DFT results

AcRb3Sm2Te6 in C2/m by r²SCAN+rVV10 shifted to the HSE06 gap => refractive index in the long-wavelength limit 2.42, optical permittivity ε_opt 5.86, refractive index n (λ = 589 nm) 2.69, zero-frequency electronic birefringence Δn(0) 0.141, Δn at 589 nm 0.246, optical absorption edge at 1 μm⁻¹ (direct transitions only) 2.74 eV
ordered Rb0.5K0.5TlTe in P-3m1 by r²SCAN+rVV10 shifted to the HSE06 gap => refractive index in the long-wavelength limit 2.90, optical permittivity ε_opt 8.43, refractive index n (λ = 589 nm) 3.69, zero-frequency electronic birefringence Δn(0) 0.095, Δn at 589 nm 0.154, optical absorption edge at 1 μm⁻¹ (direct transitions only) 2.07 eV
GeMn4S8 in F222 by r²SCAN shifted to the HSE06 gap => refractive index in the long-wavelength limit 3.01, optical permittivity ε_opt 9.07, refractive index n (λ = 589 nm) 3.16, zero-frequency electronic birefringence Δn(0) 0.372, Δn at 589 nm 0.781, optical absorption edge at 1 μm⁻¹ (direct transitions only) 1.12 eV
HfI6Na2 in R-3 by r²SCAN shifted to the HSE06 gap with spin–orbit coupling => refractive index in the long-wavelength limit 2.11, optical permittivity ε_opt 4.45, refractive index n (λ = 589 nm) 2.26, zero-frequency electronic birefringence Δn(0) 0.016, Δn at 589 nm 0.030, V-number 7.9